Computed values

When orthorhombic In2SiO5 (Pnnm, orthorhombic) is calculated with r2SCAN meta-GGA, the electron occupation of the 5s subshell per indium atom is 0.5, the VBM-referenced center of mass of the occupied In 5s partial DOS is -5.01 eV, the electron occupation of the 5p subshell per indium atom is 0.7, the VBM-referenced center of mass of the occupied In 5p partial DOS is -3.30 eV, the electron occupation of the 3p subshell per silicon atom is 0.9 and the VBM-referenced center of mass of the occupied Si 3p partial DOS is -4.06 eV.
When rhombohedral RbPaAs2 (R-3m, rhombohedral) is calculated with r2SCAN+rVV10, the electron occupation of the 4p subshell per rubidium atom is 6.0, the VBM-referenced center of mass of the occupied Rb 4p partial DOS is -11.08 eV, the electron occupation of the 6d subshell per protactinium atom is 2.9, the electron occupation of the 5f subshell per protactinium atom is 1.6, the VBM-referenced center of mass of the occupied Pa 5f partial DOS is -0.50 eV and the electron occupation of the 4s subshell per arsenic atom is 1.5.
When C17H11Cl2CuN3 (P-1) is calculated with r2SCAN+rVV10, the electron occupation of the 1s subshell per hydrogen atom is 0.7, the VBM-referenced center of mass of the occupied H 1s partial DOS is -6.24 eV, the electron occupation of the 3p subshell per chlorine atom is 5.7 and the VBM-referenced center of mass of the occupied Cl 3p partial DOS is -1.32 eV.
When tetragonal Rh4Pd5Ge4 (I4/m, tetragonal) is calculated with r2SCAN meta-GGA, the electron occupation of the 4d subshell per rhodium atom is 8.4, the occupied Rh 4d band centre relative to EF is -2.60 eV, the electron occupation of the 4d subshell per palladium atom is 9.3, the occupied Pd 4d band centre relative to EF is -3.22 eV, the electron occupation of the 4s subshell per germanium atom is 1.4 and the occupied Ge 4s band centre relative to EF is -9.63 eV.
When trigonal AgFe2I6Cl2 (P-3, trigonal) is calculated with r2SCAN+U+rVV10, the electron occupation of the 4d subshell per silver atom is 9.8, the occupied Ag 4d band centre relative to EF is -3.60 eV, the electron occupation of the 3d subshell per iron atom is 6.0, the occupied Fe 3d band centre relative to EF is -5.79 eV, the electron occupation of the 5p subshell per iodine atom is 5.3 and the occupied I 5p band centre relative to EF is -1.83 eV.
When monoclinic C7H6O4S3 (P2_1/c, monoclinic) is calculated with r2SCAN+rVV10, the electron occupation of the 3p subshell per sulfur atom is 3.8 and the VBM-referenced center of mass of the occupied S 3p partial DOS is -3.26 eV.
We ran r2SCAN meta-GGA on trigonal GaIr2O6 (P321, trigonal) and found that its electron occupation of the 4s subshell per gallium atom is 0.5, its occupied Ga 4s band centre relative to EF is -7.08 eV, its electron occupation of the 4p subshell per gallium atom is 0.6, its occupied Ga 4p band centre relative to EF is -5.83 eV, its electron occupation of the 5d subshell per iridium atom is 6.6 and its occupied Ir 5d band centre relative to EF is -3.75 eV.
We ran r2SCAN meta-GGA on rhombohedral SrCr6S8 (R-3, rhombohedral) and found that its electron occupation of the 3d subshell per chromium atom is 4.8, its occupied Cr 3d band centre relative to EF is -2.72 eV, its electron occupation of the 3p subshell per sulfur atom is 4.8 and its occupied S 3p band centre relative to EF is -4.04 eV.
When monoclinic CsCaMnCl6 (C2, monoclinic) is calculated with r2SCAN+U+rVV10, the electron occupation of the 5p subshell per cesium atom is 6.0, the VBM-referenced center of mass of the occupied Cs 5p partial DOS is -6.41 eV, the electron occupation of the 3d subshell per manganese atom is 5.0, the VBM-referenced center of mass of the occupied Mn 3d partial DOS is -3.71 eV, the electron occupation of the 3p subshell per chlorine atom is 5.6 and the VBM-referenced center of mass of the occupied Cl 3p partial DOS is -1.78 eV.
We ran r2SCAN meta-GGA on hexagonal Mg14GaBi (P-6m2, hexagonal) and found that its electron occupation of the 4s subshell per gallium atom is 1.8, its occupied Ga 4s band centre relative to EF is -6.02 eV, its electron occupation of the 4p subshell per gallium atom is 3.5, its occupied Ga 4p band centre relative to EF is -2.60 eV, its electron occupation of the 6s subshell per bismuth atom is 1.9 and its occupied Bi 6s band centre relative to EF is -11.53 eV.
When HfAuGa (F-43m) is calculated with r2SCAN meta-GGA, the electron occupation of the 4p subshell per gallium atom is 2.7 and the VBM-referenced center of mass of the occupied Ga 4p partial DOS is -2.40 eV.
When rhodonite (CaMn4Si5O15) is calculated with r2SCAN+U, the electron occupation of the 3d subshell per manganese atom is 5.2, the VBM-referenced center of mass of the occupied Mn 3d partial DOS is -2.33 eV, the electron occupation of the 3p subshell per silicon atom is 0.9, the VBM-referenced center of mass of the occupied Si 3p partial DOS is -5.92 eV, the electron occupation of the 2p subshell per oxygen atom is 5.2 and the VBM-referenced center of mass of the occupied O 2p partial DOS is -4.24 eV.